Q: What does r2SCAN+rVV10 with HSE06 band edges give for an O_Cl center in triclinic C3H4BN2Cl3 (space group No. 2) (Wyckoff 2i, x = 0.26, y = 0.25, z = 0.94, at equilibrium with the decomposition phases)?
A: The defect formation energy ΔHD,q (q = +1, EF = EV) is 2.08 eV, the defect formation energy ΔHD,q (q = 0, EF = EV) is 2.79 eV and the defect formation energy ΔHD,q (q = -1, EF = EV) is 4.12 eV.